Simulation summary

Task: estimate the r²SCAN result for Si at infinite dilution in MoTaN (space group No. 129) (remark: it replaces Mo; with a chemical potential of 0.0 eV for the replaced atom).
Answer: dissolution energy from the elemental solute 0.99 eV

Q: What does r²SCAN give for W2Ir9Pd (space group P4/mmm)?
A: The G is 207 GPa, the tensile modulus is 519 GPa, the Poisson coefficient is 0.25, the calculated density is 21.1 g/cm³, the bulk modulus B is 350 GPa and the universal elastic anisotropy index is 0.20.

Q: What does r2SCAN+rVV10 give for Tl2UBr5Cl (space group I4mm)?
A: The net magnetization is 0.00 μ_B/atom.

Task: estimate the r2SCAN+U+rVV10 result for CrI2·2H2O (space group C2/m).
Answer: zz component of the Cr electric-field-gradient tensor in its principal axis system 3.75 ×10²¹ V/m², Cr-site field-gradient asymmetry parameter 0.71, absolute value of the nuclear quadrupole coupling constant of chromium 13.6 MHz, frequency of the uppermost Cr NQR line 7.36 MHz, zz component of the O electric-field-gradient tensor in its principal axis system -16.5 ×10²¹ V/m² and O-site field-gradient asymmetry parameter 0.54

Task: estimate the r2SCAN+rVV10 result for YbRb₂Br₄ (space group No. 139).
Answer: ⟨q_Bader⟩(Rb) 0.87 e, ⟨q_Bader⟩(Yb) 1.52 e and ⟨q_Bader⟩(Br) -0.82 e

Task: estimate the r2SCAN+rVV10 result for Ba₆SbI₅ (space group No. 12).
Answer: ⟨q_Bader⟩(Ba) 1.20 e, ⟨q_Bader⟩(Sb) -2.03 e and ⟨q_Bader⟩(I) -1.04 e

Task: estimate the PBEsol result for NiAuSn2 (space group Pmmn).
Answer: θ_D^el 195.4 K

Task: estimate the r2SCAN+rVV10 with HSE06 band edges result for a rock-salt NbN(100)/AgSbF₆(100) stack (remark: this method failed a lab check: a barrier's change between two metals on one substrate).
Answer: barrier height Φ_Bn 0.177 eV and barrier height Φ_Bp 3.16 eV

Task: estimate the r²SCAN result for AgPtLa (space group No. 63).
Answer: N(E_F) with SOC 0.52 per eV per atom

Q: What does r2SCAN+rVV10 give for Ni(100) on a HfRu(100) substrate?
A: The work of separation (WoS) is 4.82 J/m², the minimum interfacial distance is 2.37 Å and the work function of Ni minus that of HfRu is 0.72 eV.

Task: estimate the r²SCAN result for Sr4Zr3TiO12 (space group P-1) (at 300 K).
Answer: heat capacity at constant volume (C_v) 2.53 MJ/(m³ K) and force from third-order IFCs as % of that from second-order IFCs at classical thermal displacements 14

Q: What does r²SCAN give for Au₆Ca₂Ge (space group No. 225)?
A: The N(E_F) is 0.36 per eV per atom.

Q: What does r2SCAN+rVV10 with HSE06 band edges give for a SrTe(100)/Si(100) heterostructure, fit 2?
A: The E_v(SrTe) - E_v(Si) is -1.39 eV and the E_c(SrTe) - E_c(Si) is -0.308 eV.

Q: What does PBEsol give for ordered HgSe₀.₄Te₀.₆ (space group No. 160) (+1.5% uniaxial strain along [1-100], other dimensions held)?
A: The energy difference ΔE with respect to the unstrained lattice is 1.424 meV per atom and the axial stress under uniaxial loading (tensile positive) is 0.960 GPa.

Q: What does r²SCAN give for rock-salt VN (space group No. 225)?
A: The reflectance at a wavelength of 450 nm is 41 %, the reflectance at a wavelength of 550 nm is 42 %, the reflectance at a wavelength of 633 nm is 47 % and the reflectance at a wavelength of 650 nm is 48 %.

Task: estimate the SOGGA result for SnAg₂MgS₄ (space group No. 111).
Answer: electron effective mass m* 0.12 m₀

Task: estimate the r²SCAN result for ordered Mg₀.₅Cd₀.₅S (space group No. 115) (remark: signs depend on the cell's orientation).
Answer: piezoelectric strain constant d15 10.4 pC/N and piezoelectric strain constant d31 5.7 pC/N

Task: estimate the SCAN result for Pd₂BaSb₂ (space group No. 139) (+2.4% uniaxial strain along [100]).
Answer: DOS within ~0.2 eV of E_F 0.407 states/eV per atom

Q: What does r²SCAN give for Ga₅Cs₈H₁₅ (space group No. 203)?
A: The density-of-states mass of conduction electrons is 5.0 m₀, the effective density of states in the conduction band at 300 K is 2.8e+20 cm^-3, the spacing of the two lowest CBs is 0.01 eV, the hole effective mass m_p* is 9.7 m₀, the hole density-of-states effective mass is 16 m₀ and the 300 K effective density of valence-band states N_V is 1.6e+21 cm^-3.

Q: What does r²SCAN give for the 151Eu Mössbauer spectrum of LiEuB3S6 (space group Cc)?
A: The δ(Eu) relative to EuF₃ is -13.1 mm/s, the electric quadrupole interaction parameter eQV_zz for europium is -7.09 mm/s, the zz component of the Eu electric-field-gradient tensor in its principal axis system is -5.64 ×10²¹ V/m² and the Eu-site field-gradient asymmetry parameter is 0.87.

Task: estimate the r2SCAN with HSE06 band edges result for a Sn-on-Sb substitution in BaSbO₄B (space group No. 62) (remark: further charges may be stable).
Answer: (+1/−1) defect level above the top of the valence band 1.64 eV and (+1/−1) defect level below the bottom of the conduction band 3.19 eV

Task: estimate the r²SCAN result for InRh₂Y₅ (space group No. 140).
Answer: zz component of the Rh electric-field-gradient tensor in its principal axis system -5.27 ×10²¹ V/m², Rh-site field-gradient asymmetry parameter 0.05, zz component of the In electric-field-gradient tensor in its principal axis system -1.81 ×10²¹ V/m², In-site field-gradient asymmetry parameter 0.00, absolute value of the nuclear quadrupole coupling constant of indium 33.7 MHz and frequency of the uppermost In NQR line 5.62 MHz

Q: What does r²SCAN give for AlIn₂N₃ (space group No. 186)?
A: The hydrostatic charge constant (d_h) is 0.8 pC/N, the lowest principal piezoelectric d coefficient (E ∥ polar axis) is -2.9 pC/N, the maximum shear-mode piezoelectric charge coefficient is 7.8 pC/N and the maximum thickness-shear mode (TSM) coupling k² is 4.8 %.

Task: estimate the r²SCAN result for Ta₃GeC₂ (space group No. 194).
Answer: net magnetization 0.00 μ_B/atom